With diffusion Monte Carlo on cohesion (with LDA's fixed nodes, against r2SCAN+rVV10), we obtain for β-NaFeO2-type magnesium silicon nitride a correction by diffusion Monte Carlo to the cohesive energy of -0.14 eV per atom. With diffusion Monte Carlo on cohesion (with LDA's fixed nodes, against r2SCAN), we obtain for barite (barium sulfate) a correction by diffusion Monte Carlo to the cohesive energy of -0.09 eV per atom.